## Ni4Si (Cmmm)
r2SCAN results
cell volume V: 208.6 Å³
number of formula units Z: 4

## RuMgO3 (No. 161)
PBE results
volume of the unit cell (hexagonal axes): 317.9 Å³
number of atoms in the cell: 30
volume per atom: 10.60 Å³